First-principles data

formula  symmetry  functional  result
Th₄N₅  R3̄m  r²SCAN  unit cell volume (hexagonal axes, Z = 3) 463.3 Å³
CaAl2Si2-type BaCd₂As₂  -  PBE  unit cell volume (Z = 1) 141.4 Å³
Mg₄CuSi  I422  N12  unit cell volume 212.3 Å³; number of formula units Z 2
CsFe₂GeI₈  P1  r2SCAN+U+rVV10  unit cell volume (12 atoms) 507.6 Å³; volume per atom 42.30 Å³
Ti5Sb3  I4/mcm  PET-OMat-S (machine-learned potential)  unit cell volume 602.8 Å³; number of formula units Z 4
Li3MgNbO5  C2/c  r2SCAN+U  unit cell volume 365.6 Å³; number of atoms in the cell 40
MgHg₄O₅  I4/m  PBEsol  unit cell volume 270.7 Å³; number of formula units Z 2
K2SrI4  C2/m  PBEsol  unit cell volume (Z = 2) 625.3 Å³
MnTaMoIr  F-43m  PBEsol  unit cell volume (16 atoms) 236.6 Å³
Nb₂Hf₂GeSi  P4mm  MACE-MPA-0 (machine-learned potential)  unit cell volume 108.1 Å³; number of formula units Z 1; volume per atom 18.01 Å³
Sr₂TlInBr₅Cl  P1  PBEsol  unit cell volume 367.1 Å³; number of formula units Z 1; volume per atom 36.71 Å³
AlGa₃Sb₄  P4̄3m  PET-OMat-S (machine-learned potential)  unit cell volume 240.7 Å³; number of formula units Z 1